Be3(PO4)2 (C2/c); r2SCAN; field gradient Vzz (P): 2.57 ×10²¹ V/m²; field gradient's asymmetry (P): 0.43
TiW4Cr (C2/m); r2SCAN; field gradient Vzz (Ti): -0.27 ×10²¹ V/m²; field gradient's asymmetry (Ti): 0.23; quadrupole coupling size (Ti): 1.60 MHz; highest NQR line (Ti): 0.340 MHz; field gradient Vzz (Cr): -0.25 ×10²¹ V/m²; field gradient's asymmetry (Cr): 0.78
Fe4RhIr3 (Pmmm); r2SCAN; field gradient Vzz (Rh): -1.80 ×10²¹ V/m²; field gradient's asymmetry (Rh): 0.18
MnGaGe (I4/mmm); r2SCAN; field gradient Vzz (Mn): 2.64 ×10²¹ V/m²; field gradient's asymmetry (Mn): 0.25; quadrupole coupling size (Mn): 21.1 MHz; highest NQR line (Mn): 6.25 MHz; field gradient Vzz (Ga): -6.20 ×10²¹ V/m²; field gradient's asymmetry (Ga): 0.00
Pb3CdF8 (Pm-3m); r2SCAN; field gradient Vzz (Pb): 3.15 ×10²¹ V/m²; field gradient's asymmetry (Pb): 0.00; field gradient Vzz (Cd): 0.00 ×10²¹ V/m²; field gradient Vzz (F): 2.42 ×10²¹ V/m²; field gradient's asymmetry (F): 0.00
Ca3Mg2Rh (C2/c); r2SCAN; field gradient Vzz (Mg): -1.16 ×10²¹ V/m²; field gradient's asymmetry (Mg): 0.51; quadrupole coupling size (Mg): 5.60 MHz; highest NQR line (Mg): 1.61 MHz; field gradient Vzz (Rh): 6.13 ×10²¹ V/m²; field gradient's asymmetry (Rh): 0.85
ScTaCo2Sb2 (Pmn2_1); r2SCAN; field gradient Vzz (Sc): 0.95 ×10²¹ V/m²; field gradient's asymmetry (Sc): 0.30; quadrupole coupling size (Sc): 5.04 MHz; highest NQR line (Sc): 1.07 MHz; field gradient Vzz (Ta): -3.01 ×10²¹ V/m²; field gradient's asymmetry (Ta): 0.54
CoNiPt4 (P4/mmm); r2SCAN; field gradient Vzz (Co): -6.33 ×10²¹ V/m²; field gradient's asymmetry (Co): 0.00; quadrupole coupling size (Co): 64.3 MHz; highest NQR line (Co): 13.8 MHz; field gradient Vzz (Ni): 4.07 ×10²¹ V/m²; field gradient's asymmetry (Ni): 0.00